Calculated properties

When YAuO2 (P63/mmc) is calculated with PET-OMat-S (machine-learned potential), the unit cell volume (Z = 2) is 134.6 Å³ and the volume per atom is 16.82 Å³.
When 2H-CuAlO2 is calculated with LDA, the volume of the unit cell is 77.25 Å³ and the number of atoms in the cell is 8.
When CaY2Ge2Te2 (R-3m) is calculated with r2SCAN+rVV10, the unit cell volume (hexagonal axes, Z = 3) is 557.6 Å³.
When LiAg2PbF8 (P1) is calculated with r²SCAN, the cell volume V (Z = 1) is 160.8 Å³.
When Y4Sc3GaN8 (P2/m) is calculated with GGA-PBEsol, the unit-cell volume (16 atoms) is 200.9 Å³ and the volume per atom is 12.56 Å³.
We ran HSE06+D3(BJ) on SnCl3Br (Pmn21) and found that its unit-cell volume is 323.4 Å³, its number of formula units Z is 2 and its volume per atom is 32.34 Å³.
When Ag2CuPO4 (P21/c) is calculated with r2SCAN+rVV10, the unit cell volume (32 atoms) is 408.0 Å³.
We ran GGA-PBEsol on HgIn2SeTe3 (P1) and found that its volume of the conventional unit cell is 230.5 Å³ and its number of formula units Z is 1.
When Y2Pd4AlSi3 (P-4m2) is calculated with r²SCAN, the unit cell volume (Z = 1) is 173.3 Å³ and the volume per atom is 17.33 Å³.
We ran vdW-DF3-opt1 on AlInN2 (Pmc21) and found that its conventional cell volume is 102.9 Å³, its number of formula units Z is 2 and its volume per atom is 12.87 Å³.
When In2Al3Ga5N10 (Pm) is calculated with GGA-PBEsol, the unit cell volume is 194.1 Å³ and the number of formula units Z is 1.
We ran r²SCAN on hexagonal RhB and found that its unit-cell volume is 40.40 Å³, its number of formula units Z is 2 and its volume per atom is 10.10 Å³.